With r2SCAN, we obtain for ThRu2Si2 (space group I4/mmm) a conventional cell volume (10 atoms) of 172.6 Å³.
With r2SCAN, we obtain for monoclinic Cr2PaWO8 (space group P2) a unit cell volume of 136.8 Å³ and a number of atoms in the cell of 12.
Calculations on HfTiMoPd (space group P4mm) with mBEEF yield a unit cell volume (4 atoms) of 66.02 Å³.
Calculations on GaInSb2 (space group P3m1) with PET-OMat-S (machine-learned potential) yield a unit cell volume (4 atoms) of 133.4 Å³.
With r2SCAN, we obtain for orthorhombic Li4FeAs2 (space group Pma2) a cell volume V of 216.4 Å³ and a number of formula units Z of 2.
With r2SCAN+U, we obtain for VOF2 (space group Cc) a unit cell volume of 201.1 Å³, a number of atoms in the cell of 16 and a volume per atom of 12.57 Å³.
Calculations on tetragonal La3O4Cl (space group P4/mmm) with r2SCAN yield a unit cell volume of 156.0 Å³, a number of atoms in the cell of 8 and a volume per atom of 19.50 Å³.
Calculations on hexagonal copper(II) sulfide (space group P-6m2) with r2SCAN yield a volume of the conventional unit cell of 101.2 Å³, a number of atoms in the cell of 6 and a volume per atom of 16.86 Å³.
With r2SCAN, we obtain for MgPt2In (space group Fm-3m) a conventional cell volume of 266.8 Å³ and a number of formula units Z of 4.
Calculations on tetragonal MoRu4Al3 (space group P4/mmm) with HSE06 yield a volume of the conventional unit cell of 107.6 Å³ and a number of atoms in the cell of 8.
Calculations on tetragonal zinc aluminum selenide (space group P-42m) with r2SCAN+rVV10 yield a unit cell volume of 164.9 Å³ and a number of formula units Z of 1.
With r2SCAN, we obtain for trigonal PbHg2Zr4N3 (space group P-3m1) a unit cell volume of 168.4 Å³ and a number of atoms in the cell of 10.
With PBEsol, we obtain for Zr2Ag (space group Immm) a cell volume V (Z = 2) of 123.4 Å³ and a volume per atom of 20.56 Å³.
Calculations on tetragonal Tl2CsScF6 (space group I4/m) with PBEsol yield a volume of the unit cell (20 atoms) of 396.6 Å³.
With optB86b-vdW, we obtain for ScP5 (space group P21/m) a cell volume V (12 atoms) of 220.4 Å³ and a volume per atom of 18.37 Å³.
With PBE, we obtain for tetragonal WPd (space group P4/mmm) a unit cell volume of 30.83 Å³ and a number of formula units Z of 1.
With r2SCAN, we obtain for tetragonal Fe5Al2Si (space group I4/mmm) a unit-cell volume of 189.8 Å³, a number of atoms in the cell of 16 and a volume per atom of 11.86 Å³.
Calculations on monoclinic CsKCd2OSe2 (space group Cm) with r2SCAN yield a unit cell volume (Z = 2) of 390.2 Å³.
With TM, we obtain for tetragonal Cd5Sn3 (space group P4/mmm) (remark: doubtful: the cell isn't fully relaxed) a unit cell volume of 183.7 Å³ and a number of atoms in the cell of 8.
With r2SCAN, we obtain for monoclinic K2Li2PuS4 (space group C2/m) a unit cell volume of 417.6 Å³ and a number of formula units Z of 2.
Calculations on tetragonal K2Mg2AsSb (space group P4mm) with PET-OMat-S (machine-learned potential) yield a volume of the unit cell of 180.4 Å³, a number of formula units Z of 1 and a volume per atom of 30.07 Å³.
With r2SCAN, we obtain for tetragonal Mg7Zn (space group I4/mmm) a unit cell volume of 340.3 Å³ and a number of formula units Z of 2.
With BLYP, we obtain for orthorhombic ordered FeS0.25Te0.75 (space group Pmm2) (remark: doubtful: it relaxed to a cell whose proportions differ from the given one's by over 8%) a volume of the unit cell of 199.3 Å³ and a number of atoms in the cell of 8.
Calculations on zincblende gallium nitride with PBEsol yield a unit cell volume (8 atoms) of 90.92 Å³.